* V<sub>5</sub>Co in Cmmm, No. 65: r²SCAN energy above the convex hull 30 meV per atom, E<sub>coh</sub> 4.76 eV/atom, D(E<sub>F</sub>) 0.94 per eV per atom, γ<sub>band</sub> 13.26 mJ/(mol K²), volumetric mass density 6.84 g/cm^3
* RbCrUO<sub>6</sub>(OH)·H<sub>2</sub>O in P2<sub>1</sub>/c, No. 14: r²SCAN vibrational entropy at 50 K 45 J/(mol K), vibrational entropy at 100 K 112 J/(mol K), vibrational entropy at 200 K 224 J/(mol K), vibrational entropy at 298 K 309 J/(mol K), vibrational entropy at 600 K 496 J/(mol K), vibrational entropy at 1000 K 650 J/(mol K)
* MgNiRhGa in F-43m, No. 216: r²SCAN energy above the convex hull 43 meV per atom, E<sub>coh</sub> 4.17 eV/atom, D(E<sub>F</sub>) 0.47 per eV per atom, γ<sub>band</sub> 4.44 mJ/(mol K²), volumetric mass density 8.00 g/cm^3
* ZnVO<sub>3</sub> in Pnma, No. 62: PBEsol+DMFT Sommerfeld coefficient γ 28.855 mJ/(mol K²)
* Zr<sub>2</sub>CoSi in Amm2, No. 38: r²SCAN energy above the convex hull 72 meV per atom, E<sub>coh</sub> 5.82 eV/atom, D(E<sub>F</sub>) 0.68 per eV per atom, γ<sub>band</sub> 6.36 mJ/(mol K²), volumetric mass density 6.39 g/cm^3
* Ba<sub>2</sub>Zn<sub>4</sub>InGe<sub>3</sub> in P-4m2, No. 115: r²SCAN energy above the convex hull 11 meV per atom, E<sub>coh</sub> 2.83 eV/atom, D(E<sub>F</sub>) 0.24 per eV per atom, γ<sub>band</sub> 5.6 mJ/(mol K²), volumetric mass density 6.44 g/cm^3
* La<sub>2</sub>AuSn<sub>8</sub> in P4/mmm, No. 123: r²SCAN energy above the convex hull 122 meV per atom, E<sub>coh</sub> 3.74 eV/atom, D(E<sub>F</sub>) 0.50 per eV per atom, γ<sub>band</sub> 13.0 mJ/(mol K²), volumetric mass density 7.85 g/cm^3, ΔE<sub>f</sub> with SOC -0.343 eV/atom
* amorphous Sn<sub>0.53</sub>Zn<sub>0.3</sub>In<sub>0.17</sub>O<sub>1.615</sub>: r2SCAN+rVV10 (remark: a learned potential made the glass) vibrational entropy (300 K) 2.54 k_B per atom, E<sub>ZPE</sub> 64.7 meV per atom